DFT results

When orthorhombic WVO4 (tungsten vanadium oxide) (Cmmm) is calculated with MACE-MPA-0 (machine-learned potential) (remark: doubtful: it relaxed to a cell whose proportions differ from the given one's by over 8%), the unit cell volume (12 atoms) is 138.6 Å³. When CsRbThSrS4 (P2/m) is calculated with r²SCAN, the volume of the unit cell (Z = 1) is 253.1 Å³. We ran r²SCAN on monoclinic CuIn2GeO6 (P2_1) and found that its unit cell volume is 688.8 Å³ and its number of formula units Z is 6. When fluorite-type tin dioxide (Fm-3m) is calculated with PBEsol, the unit cell volume is 131.5 Å³ and the number of formula units Z is 4.